crystal  symmetry  theory  result
Ag1 F6 Pd1 Tl1  P4$_2$nm, No. 102  DFT (r2SCAN)  occupation n_6s per Tl atom 1.8; DOS-weighted average of E − E$_{VBM}$ over occupied Tl 6s states -1.99 eV; occupation n_6p per Tl atom 0.4; DOS-weighted average of E − E$_{VBM}$ over occupied Tl 6p states -3.97 eV; occupation n_4d per Ag atom 9.9; DOS-weighted average of E − E$_{VBM}$ over occupied Ag 4d states -1.22 eV
In2 Zn1 Zr1  P4/mmm, No. 123  PET-OMat-S (machine-learned potential)  atomic volume 20.5 Å^3/atom
Sr2AgGaN  P21/m  DFT (r2SCAN)  DOS at E$_F$ 0.44 per eV per atom
InSe (0001) (P6$_3$/mmc) with an orthorhombic YF$_3$ (101) overlayer  -  r²SCAN+rVV10  interfacial work of separation 0.309 J m-2; shortest film–substrate distance 2.86 Å; interface dipole 0.309 eV
TaNbZn4  F-43m  DFT (r2SCAN)  interband ε$_2$ at 0.5 eV 38; interband ε$_2$ at 0.75 eV 36; interband ε$_2$ at 1 eV 40; interband ε$_2$ at 1.25 eV 47; interband ε$_2$ at 1.5 eV 22; interband ε$_2$ at 2 eV 19
KBeSbSe3  P21/m  r²SCAN + spin-orbit coupling  spin splitting of the valence band 0.00 meV; spin-splitting coefficient α$_{VB}$ 0.00 eV Å; conduction-band spin splitting 0.00 meV; conduction-band spin-splitting coefficient α 0.00 eV Å
SnSi4C5  Cm  HSE06@PBE  calculated width of the largest electronic gap close to E$_F$ 1.859 eV; calculated HOMO-LUMO energy gap ΔE$_{HL}$ 1.859 eV
Bi2 Dy1 I1 O4  P4/mmm, No. 123  DFT (r2SCAN)  highest LO frequency of the IR-active modes 518 1/cm